Calculated properties

Q: What does r2SCAN+rVV10 give for InSb2Se (Pm, no. 6)?
A: The bulk modulus K is 39 GPa.